DFT results

At the DFT-r2SCAN level, monoclinic Al4W in Cm shows a cell volume per atom of 15.8 Å³/atom.
According to DFT-r2SCAN, BaLaMgSbO6 in F-43m (remark: has imaginary modes) has a largest imaginary phonon frequency of -181 cm^-1 and a maximum phonon frequency of 763 cm^-1.